First-principles data

Crystal & Space group & Theory & Phonon mean free path at which the normalized cumulative κ$_{L}$ reaches 0.5 (BTE with r2SCAN, T = 300 K) [nm] & 4ph scattering rate Γ$_{4ph}$ normalised by the total rate for heat-carrying modes at 300 K (BTE with r2SCAN force constants) [%] & Relative increase in κ$_{ph}$ at T = 300 K with all elements monoisotopic (r²SCAN including dispersion forces) [%] \\
\hline
SnSiTe$_{3}$ & No. 162 & r²SCAN+rVV10 & 34.3 & 6.6 & 1.2 \\